Calculated properties

| Crystal | Symmetry | System | Method | Remark | Result |
|---|---|---|---|---|---|
| α-tin monosulfide | Pnma, No. 62 | mobile electrons | r2SCAN + SOC | The undoped crystal's own electrons and holes change the coefficient by 10 μV/K or more up to 10¹⁸ per cm³ at 600 K and up to 10¹⁹ at 900 K, and the second set's often at heavier doping and lower temperature too. Those values hang on the gap, and on giving electrons and holes the same relaxation time. r2SCAN usually makes a gap too narrow. HSE06 gives these bands a gap of 0.66 eV | thermopower at 300 K for a doping level of 1e+18 cm⁻³ -346 μV/K; thermopower at 300 K for a doping level of 1e+19 cm⁻³ -163 μV/K; thermopower at 300 K for a doping level of 1e+20 cm⁻³ -48 μV/K |
| rutile-type palladium(II) fluoride | P42/mnm, No. 136 | - | r2SCAN | - | net spin moment 0.00 μ_B/atom |